* RbRhF4 (C2/c): r2SCAN shifted to the HSE06 gap optical absorption edge at 1 μm⁻¹ (direct transitions only) 3.11 eV, calculated onset–gap separation (E_onset − E_gap) 0.11 eV, optical absorption edge at 10 μm⁻¹ (direct transitions only) 3.71 eV, α_direct at λ = 589 nm 0.00 per μm, theoretical maximum power conversion efficiency of a 0.5 μm thick solar cell from direct absorption 3.3 %
* orthorhombic nickel(II) sulfate (Pnma): r2SCAN+U shifted to the HSE06 gap optical absorption edge at 1 μm⁻¹ (direct transitions only) 5.20 eV, calculated onset–gap separation (E_onset − E_gap) 0.03 eV, optical absorption edge at 10 μm⁻¹ (direct transitions only) 5.77 eV, α_direct at λ = 589 nm 0.00 per μm, theoretical maximum power conversion efficiency of a 0.5 μm thick solar cell from direct absorption 0.0 %